Simulation summary

## triclinic KRu(PO4)2 in #2
DFT (r2SCAN) results
nearest-neighbour P–O distance: 1.48 Å
nearest-neighbour Ru–O distance: 1.91 Å
nearest-neighbour K–O distance: 2.80 Å

## benitoite-type KCdP3O9
DFT (r2SCAN) results
E_above_hull: 0.0 meV atom⁻¹
energy of cohesion: 4.97 eV/atom
mass per unit volume: 3.17 g/cm3